Simulation summary

Within SevenNet-0 (machine-learned potential), Ag2 Cu2 Ru3 [No. 107] is found to have a unit cell volume (14 atoms) of 202.2 Å³ and a volume per atom of 14.44 Å³.
Nb1 Ti3 [No. 139] was studied in LDA, where its unit cell volume (8 atoms) equals 129.8 Å³.
BaAg2As2 [I4/mmm] was studied in TM, where its unit cell volume equals 226.6 Å³, its number of atoms in the cell equals 10 and its volume per atom equals 22.66 Å³.
Within PBEsol, C1 O2 Sn6 [No. 162] is found to have a unit cell volume (9 atoms) of 178.1 Å³.